Computed values

Crystal, Symmetry, System, Functional, Remark, Result
AmSb, Fm-3m, -, r2SCAN+rVV10, -, density of states at the Fermi energy including spin-orbit interaction 1.74 per eV per atom
orthorhombic dicopper tin trisulfide (Cu2SnS3), Imm2, +2% biaxial strain in the (001) plane, r²SCAN, -, wavenumber of the lowest-lying optical phonon at the Brillouin zone centre (negative if imaginary) 64.53 cm⁻¹
SrAu2GeS4, I222, -, r2SCAN+rVV10, -, C44 4.4 GPa; C55 13.9 GPa; C66 9.0 GPa
NbAs, I41md, +1.2% biaxial strain in the (100) plane, SOGGA11, -, energy difference ΔE with respect to the unstrained lattice 3.060 meV atom⁻¹; average in-plane stress (tensile positive) 2.749 GPa
La8Ru2Ir3, C2/m, -, r²SCAN, -, V/N 30.9 Å³ per atom
tetragonal Hf2Pt2GaSb, I-42d, holes, r2SCAN with spin–orbit coupling, "The undoped crystal's own electrons and holes change the coefficient by 10 μV/K or more up to 10¹⁸ per cm³ at 900 K, and the second set's often at heavier doping and lower temperature too. Those values hang on the gap, and on giving electrons and holes the same relaxation time. HSE06 gives these bands a gap of 1.20 eV", "S (300 K, doping 1e+18 cm⁻³) 538 μV K⁻¹; S (300 K, doping 1e+19 cm⁻³) 341 μV K⁻¹; S (300 K, doping 1e+20 cm⁻³) 158 μV K⁻¹; S (300 K, doping 1e+21 cm⁻³) 44 μV K⁻¹"
monoclinic BaMgCrF7, P21/c, -, r2SCAN+U, -, bulk modulus K 64 GPa
La4N2Se2S, C2/m, -, r²SCAN, without LO-TO splitting, top zone-centre optical mode 565 cm⁻¹
tetragonal KCu4S3, P4/mmm, "+2% biaxial strain in the (001) plane, other dimensions held", MS-PBEl, -, electronic density of states near the Fermi level (within about 0.2 eV) 0.530 states/eV per atom
tetragonal Ti8PtAu3, P4/mmm, -, r²SCAN, -, bulk resistivity times mean free path along the axis where the product is largest 47.3 ×10⁻¹⁶ Ω m²
orthorhombic ZrGe2 (021)/delafossite PtCoO2 (0001), -, -, r2SCAN+rVV10, -, separation work 4.78 J m-2; closest atomic contact across the interface 2.28 Å; Φ(ZrGe2) − Φ(PtCoO2) -0.577 eV
cubic ZrRhCuSn, F-43m, -, PBEsol, -, wavenumber of the lowest-lying optical phonon at the Brillouin zone centre (negative if imaginary) 98.89 cm⁻¹